Computed values

C26H24Br2CoN4O8 (P-1)
functional: r²SCAN+rVV10
saturation magnetisation μ_0M_s: 0.052 T

VMn2Tl2Se4 (C2/m, #12)
functional: DFT (r2SCAN)
ΔH_f: -0.80 eV atom⁻¹